Formula  Symmetry  Functional  Result
BaMg2Hf2O7  I4/mmm  DFT-r2SCAN  effective hole mass parallel to the ab plane 1.2 m0
Ba4Ru3PoO12  C2/m  DFT-r2SCAN  m_h* along b 6.7 m0; hole eff. mass (4° from ab-plane normal) 9.0 m0; hole effective mass m_h* at 4° from [100] 43 m0
Sr5Sb2O2  Ima2  r²SCAN+rVV10  hole effective mass along the c axis 0.38 m0; m_h* along b 0.39 m0; hole mass along the a-axis 2.8 m0
chalcopyrite magnesium germanium phosphide  -  DFT-r2SCAN  effective hole mass parallel to the ab plane 0.61 m0; hole effective mass along the c axis 0.35 m0